With r2SCAN, we obtain for Mn12Rh4N (space group P2/m) a dNN(Mn–N) of 1.94 Å, a nearest-neighbour Mn–Mn distance of 2.57 Å and a dNN(Mn–Rh) of 2.63 Å.
Calculations on C18H16N2S2 (space group P-1) with r2SCAN+rVV10 yield a calculated energy band gap of 1.66 eV.
With HSE06, we obtain for CrAl4 (space group I4/m) (FM ordering) a magnetic moment per atom of 0.13 μ_B/atom.
Calculations on MgAg2GeSe4 (100) (space group I-4) (slab thickness = 14.8 Å) with HISS yield a calculated energy band gap of 1.98 eV.
Calculations on Rb3CeNb2O8 (space group P-3m1) with r2SCAN+U shifted to the HSE06 gap yield a lowest photon energy with direct absorption coefficient α_dir ≥ 1 μm⁻¹ of 6.28 eV, a calculated onset energy in excess of the band gap Eg of 2.84 eV, a lowest photon energy with direct absorption coefficient α_dir ≥ 10 μm⁻¹ of 6.88 eV, a direct absorption coefficient at 589 nm of 0.00 per μm and an ideal solar cell efficiency for a 0.5 μm thick absorber with direct absorption only of 0.3 %.
With r2SCAN, we obtain for TmMg2 (space group P63/mmc) a Tm 5d electron count per atom (filled states) of 2.4 and a thulium 5d band centre (filled states only, Fermi level at zero) of -1.24 eV.
With MS-PBEl, we obtain for Cd2HgTe3 (010) (space group Imm2) (slab thickness = 6.9 Å) an E_vac − E_CBM of 3.72 eV.
Calculations on TiV3 (space group P4/nmm) with HSE06 yield an average DOS within approximately ±0.4 eV of the Fermi level of 1.183 states/eV per atom.
Calculations on InTa3O9 (space group P21/m) with HSE06 yield a calculated energy band gap of 4.63 eV.
With HSE06, we obtain for LaAg2Zn (11-20) (space group R-3m) (slab thickness = 11.4 Å) a calculated energy band gap of 0.00 eV.
Calculations on a Mg–vacancy defect pair (Mg_Zn–V_Ga) in InGaZnO4 (space group P2/m) (compositionally ordered alloy) with HSE06 (remark: v_Ga can rearrange into a lower defect) yield a binding energy Eb (Mg_Zn^0 + V_Ga^3- → (Mg_Zn–V_Ga)^3-, energy cost of separating the pair) of 0.01 eV.
Calculations on a C–vacancy defect pair (C_N–V_Al) in AlN with HSE06 (remark: C_N–v_Al(+2) can rearrange into a lower defect; C_N–v_Al(+2) may not be converged; C_N–v_Al can rearrange into a lower defect) yield a net spin moment at charge +2 of 0 μ_B.
Calculations on AgSc(SeO3)2 (space group Pnma) with r2SCAN yield a convex hull distance ΔE_hull of 0.0 meV per atom, an energy of cohesion of 4.43 eV/atom and a density of 4.71 g cm⁻³.
Calculations on the B vacancy in Pb6B10O21 (space group P-1) (Wyckoff position 2i (0.28, 0.83, 0.24)) with r2SCAN with HSE06 band edges (remark: further charges may be stable) yield an E(+/0) - E_VBM of 1.42 eV, an E_CBM - E(+/0) of 2.94 eV, an E(2-/3-) - E_VBM of 1.91 eV and an E_CBM - E(2-/3-) of 2.45 eV.
With r2SCAN+U, we obtain for Rb2PaNp3O12 (space group P-1) an E_form of -3.05 eV/atom.
Calculations on InSn(BF4)F2 (space group C2) with r2SCAN and r2SCAN+rVV10 yield a refractive index n for polarisation along θ = 6° from z, φ = 0° from x of 1.569, a refractive index n for polarisation along θ = 84° from z, φ = 180° from x of 1.573 and an index of refraction for b-polarized light of 1.629.